Computed values

Task: estimate the r2SCAN with HSE06 band edges result for a gold vacancy defect (VAu) in Au3SnP7 in P21/m (reduced coordinates (0.07, 0.25, 0.32), position 2e).
Answer: charge-state transition level (0/-) referenced to the VBM 0.02 eV and charge-state transition level (0/-) under the CBM 0.46 eV

Q: What does HSE06 give for a sulfur substitutional on oxygen (SO) in a-Si33.33O66.67 (average over sites) (remark: this method failed its lab check; a learned potential made the glass; HSE06 spreads holes too much in silica)?
A: The charge-state transition level (2+/+) referenced to the VBM is 0.85 eV, the charge-state transition level (2+/+) under the CBM is 6.65 eV, the charge-state transition level (+/0) referenced to the VBM is 1.40 eV, the charge-state transition level (+/0) under the CBM is 6.09 eV, the charge-state transition level (2+/0) referenced to the VBM is 1.12 eV and the charge-state transition level (2+/0) under the CBM is 6.37 eV.

Task: estimate the r2SCAN with HSE06 band edges result for a vanadium substitutional on gallium in BaNdGaO4 in P212121 (remark: 4f levels left out).
Answer: charge-state transition level (2-/3-) referenced to the VBM 4.66 eV and charge-state transition level (3-/4-) referenced to the VBM 5.28 eV

Q: What does PBE0 give for a carbon substitutional on aluminum neighboring a magnesium substitutional on aluminum (CAl–MgAl) in α-aluminium oxide in R-3c (remark: C_Al–Mg_Al(-4) has rearranged away from the named sites; the host may rearrange around C_Al–Mg_Al(-4); C_Al–Mg_Al(-4) may not be converged; C_Al–Mg_Al(-5) has rearranged away from the named sites; the host may rearrange around C_Al–Mg_Al(-5); some electrons of C_Al–Mg_Al(-5) may be the host's own; C_Al–Mg_Al(-5) may not be converged)?
A: The charge-state transition level (4-/5-) referenced to the VBM is 8.16 eV.

Q: What does r2SCAN give for a strontium substitutional on hafnium neighboring a tantalum substitutional on hafnium (SrHf–TaHf) in ordered Hf0.5Zr0.5O2 in Pc (atomically ordered alloy) (remark: the host may rearrange around Sr_Hf–Ta_Hf(+2); the host may rearrange around Sr_Hf–Ta_Hf(+1))?
A: The charge-state transition level (2+/+) referenced to the VBM is -0.07 eV.

Q: What does r2SCAN give for an oxygen vacancy defect (VO) in a-Hf16.67Si16.67O66.67 (average over sites) (remark: the same calculation in HSE06 failed its lab check; a learned potential made the glass)?
A: The charge-state transition level (2+/+) referenced to the VBM is 3.23 eV, the charge-state transition level (+/0) referenced to the VBM is 2.14 eV, the charge-state transition level (0/-) referenced to the VBM is 4.57 eV, the charge-state transition level (-/2-) referenced to the VBM is 4.57 eV, the charge-state transition level (2+/0) referenced to the VBM is 2.68 eV and the charge-state transition level (0/2-) referenced to the VBM is 4.57 eV.

Task: estimate the r2SCAN with HSE06 band edges result for an oxygen interstitial (O_{i}) in olivine-type dicalcium germanate.
Answer: charge-state transition level (-/2-) referenced to the VBM 3.23 eV and charge-state transition level (-/2-) under the CBM 2.24 eV

Q: What does HSE06 give for N on O's site in ScAlO3 perovskite in Pnma (site 8d at 0.19 0.56 0.69) (remark: further charges may be stable)?
A: The charge-state transition level (3+/+) referenced to the VBM is 1.25 eV, the charge-state transition level (3+/+) under the CBM is 5.32 eV, the charge-state transition level (+/0) referenced to the VBM is 1.69 eV, the charge-state transition level (+/0) under the CBM is 4.88 eV, the charge-state transition level (0/-) referenced to the VBM is 2.16 eV and the charge-state transition level (0/-) under the CBM is 4.41 eV.

Q: What does r2SCAN with HSE06 band edges give for a neodymium substitutional on strontium (NdSr) in SrCuScSe2S in Cmcm (remark: further charges may be stable; 4f levels left out)?
A: The charge-state transition level (+/0) referenced to the VBM is 1.59 eV and the charge-state transition level (+/0) under the CBM is 0.03 eV.

Task: estimate the HSE06 result for a tin substitutional on hafnium neighboring fluorine in an interstitial position (Sn_{Hf}–F_{i}) in monoclinic hafnium dioxide (remark: Sn_Hf–F_i(+1) can rearrange into a lower defect; Sn_Hf–F_i(+1) is lower with its parts further apart; Sn_Hf–F_i can rearrange into a lower defect).
Answer: charge-state transition level (+/0) referenced to the VBM 0.60 eV and charge-state transition level (+/0) under the CBM 5.08 eV

Task: estimate the PBE0 result for a nitrogen substitutional on oxygen neighboring a scandium substitutional on zirconium (NO–ScZr) in monoclinic zirconium oxide (remark: the host may rearrange around N_O–Sc_Zr(+3)).
Answer: charge-state transition level (3+/2+) referenced to the VBM 1.97 eV

Task: estimate the DD-RSH-CAM result for O vacancy in epsilon-Ag2V4O11 in C2/m (site 4i at 0.18 0 0.02) (remark: further charges may be stable).
Answer: charge-state transition level (2+/+) referenced to the VBM 0.69 eV and charge-state transition level (2+/+) under the CBM 2.13 eV

Q: What does r2SCAN with HSE06 band edges give for a tantalum vacancy defect (VTa) in BaTa2O6 (barium metatantalate) in P-31m?
A: The charge-state transition level (4-/5-) referenced to the VBM is 3.69 eV and the charge-state transition level (4-/5-) under the CBM is 2.24 eV.

Q: What does r2SCAN with HSE06 band edges give for a germanium vacancy defect (VGe) in PtGeSe in Pca21?
A: The charge-state transition level (2+/+) referenced to the VBM is 0.69 eV, the charge-state transition level (2+/+) under the CBM is 0.16 eV, the charge-state transition level (+/0) referenced to the VBM is 0.85 eV and the charge-state transition level (+/0) under the CBM is 0.00 eV.

Q: What does r2SCAN with HSE06 band edges give for a tin substitutional on bismuth (SnBi) in CsBiF6 (caesium hexafluorobismuthate) in R-3 (remark: further charges may be stable)?
A: The charge-state transition level (0/-) referenced to the VBM is 3.61 eV and the charge-state transition level (0/-) under the CBM is 1.79 eV.

Task: estimate the HSE06 result for interstitial Cr in wurtzite GaN in P63mc (remark: further charges may be stable).
Answer: charge-state transition level (3+/2+) referenced to the VBM 1.40 eV, charge-state transition level (3+/2+) under the CBM 1.80 eV, charge-state transition level (2+/+) referenced to the VBM 2.46 eV and charge-state transition level (2+/+) under the CBM 0.74 eV